First-principles data

[r2SCAN+rVV10] Ge31TcTe8Se24 (R3m): largest atomic moment = 0.75 μB, magnetisation = 0.01 T
[r2SCAN meta-GGA] TlScSiS4 (P21/m): electron mass (at 16° from a) = 0.95 m_e, electron mass (along b) = 1.1 m_e, electron mass (at 16° from the normal to the ab plane) = 4.6 m_e
[DFT (PBEsol)] SnS2, sheet: mean in-plane Young's modulus of the sheet = 70.77 N/m
[r2SCAN meta-GGA] TiPt6Cu3 (P21/m): nearest neighbours (Pt–Cu) = 2.59 Å, nearest neighbours (Ti–Pt) = 2.62 Å
[r2SCAN meta-GGA] SrSc2O4 (Fd-3m), neutral Sc-site vacancy, 56-atom host supercell, chemical potentials taken from the elemental phases (remark: doubtful: it includes the strain energy of another functional's geometry): formation energy = 14.47 eV
[r2SCAN meta-GGA] Ce2Rh2Ga (C2/c): electrons per atom (filled shells, Ga 4s) = 1.1, band centre from the Fermi level (filled shells, Ga 4s) = -6.73 eV, electrons per atom (filled shells, Ga 4p) = 2.0, band centre from the Fermi level (filled shells, Ga 4p) = -2.41 eV
[r2SCAN meta-GGA] Mg2Cr2Fe4B7C (C2/m), dopants far apart (remark: doubtful: it includes the strain energy of another functional's geometry): interaction energy of the pair (negative for attraction) = 0.245 eV
[r2SCAN meta-GGA] MgHN (Ama2), (110) slab, slab thickness = 8.8 Å: surface electron affinity = 2.15 eV
[r2SCAN meta-GGA] YMg3Zn8 (R3m): electrons per atom (filled shells, Y 4d) = 3.1, band centre from the Fermi level (filled shells, Y 4d) = -2.21 eV, electrons per atom (filled shells, Zn 3d) = 10, band centre from the Fermi level (filled shells, Zn 3d) = -7.82 eV
[HSE06 hybrid DFT] ZrOsSi (P-62m): density of states within about 0.2 eV of the Fermi level = 0.384 states/eV per atom
[PBEsol+DMFT at 600 K with a fixed double counting, paramagnetic] Co3In7 (Im-3m), double counting: fixed, bands: pbesol, kelvin: 600: paramagnet's gap by DMFT = 0.0 eV, mass enhancement by DMFT = 1.73, electronic heat capacity coefficient γ by DMFT, per formula unit = 37.1 mJ/(mol K²), paramagnet's largest lasting local moment along one axis by DMFT = 0.53 μB, largest instantaneous local moment along one axis by DMFT = 1.46 μB
[r2SCAN meta-GGA] Ba2(CN2)F2 (Cmce): net magnetic moment = 0.00 μB per atom
[SevenNet-l3i5 (machine-learned potential)] Au4In3Sb3 (P3m1), +1% (0001) biaxial strain: volume = 25.1 Å³ per atom
[r2SCAN meta-GGA] half-Heusler HfRhSb (F-43m), (111) surface, ending in Sb over Rh: work function = 4.75 eV
[r2SCAN meta-GGA] LaIr2 in contact with CdTe (001): interface energy = 0.03 J/m²
[r2SCAN+rVV10] fcc Pt (111) on top of monoclinic NbSb2 (001), coincidence cell 4: work of separation = 4.12 J/m², shortest distance across = 2.51 Å, contact potential = 2.07 eV
[r2SCAN meta-GGA] K3Ti2TaO8 (P-3m1): cohesive energy with spin-orbit coupling = 5.87 eV/atom
[SevenNet-0 (machine-learned potential)] ScAgF4 (P4/mmm): lowest optical phonon at the zone centre (negative if imaginary) = 66.45 cm⁻¹
[r2SCAN meta-GGA] LaMg2TaO6 (P21): density = 6.54 g/cm³, energy above competing phases = 78 meV/atom, cohesive energy = 6.46 eV/atom
[r2SCAN meta-GGA] InZrSeS (R3m): formation energy = -1.21 eV per atom
[r2SCAN meta-GGA] PdGeF6 (R-3), (10-11) slab, outermost layer a half layer of Pd, subsurface F, from the bulk band edges: surface ionization energy = 9.39 eV
[r2SCAN meta-GGA] K3SF (Pm-3m): volume = 25.3 Å³ per atom
[r2SCAN meta-GGA] BaBe3O4 (P6322): density = 4.39 g/cm³, energy above competing phases = 9 meV/atom, cohesive energy = 6.04 eV/atom
[r2SCAN+rVV10] AuInSe2 (P-1): shear modulus = 8.7 GPa, Young's modulus = 23.7 GPa, Poisson ratio = 0.36, density = 7.29 g/cm³, hydrostatic bulk modulus = 27.0 GPa, universal anisotropy index = 9.5
[r2SCAN meta-GGA] ordered Hf0.5Zr0.5As (P63mc): shear modulus = 71.8 GPa, Young's modulus = 182 GPa, Poisson ratio = 0.27, density = 8.65 g/cm³, hydrostatic bulk modulus = 130 GPa, universal anisotropy index = 0.94
[r2SCAN+rVV10] LiHf3Se6 (P-31m): computed band gap = 0.00 eV
[PBEsol+DMFT at 600 K with J = 0 eV and a fixed double counting] Nb2CoB2 (P4/mbm), j: 0.0, double counting: fixed, bands: pbesol, kelvin: 600: magnetic ions' share of the states at the poorer edge of the gap by DMFT, taken as 0 if there is no gap or a wide band sets it = 0.00 %
[r2SCAN meta-GGA] Mn2PdAl2B2 (Cmmm): bulk modulus = 142 GPa
[M05-2X] MnHfAs2O8 (I-4m2) (remark: not the ground state): computed widest gap near the Fermi level = 7.736 eV, computed gap between filled and empty levels = 7.736 eV, largest spin moment on one atom = 4.620 μB
[r2SCAN meta-GGA] PtZn2Al (Pmmn): density = 10.31 g/cm³, mean distance to the nearest neighbour = 2.621 Å, lattice constant a = 4.437 Å, lattice constant b = 5.349 Å, lattice constant c = 4.791 Å, mean distance from the Pt site to its 10 nearest neighbours = 2.700 Å
[r2SCAN meta-GGA] Ba3Zn4Al2 (C2/m): states at the Fermi level = 0.60 per eV per atom
[r2SCAN meta-GGA] Y2ZrAl (Imm2): permittivity at 633 nm (ε1) = 1.7, permittivity at 633 nm (ε2) = 21